First-principles data

1. HfTi4S4Se6 (P3m1), -3.6% uniaxial strain along [1-100]: r2SCAN+D3(BJ) mean transverse strain 0.736 %
2. SrFeBi₂O₆ (R3), +1% strain applied along the [0001] axis: r2SCAN meta-GGA mean transverse strain -0.260 %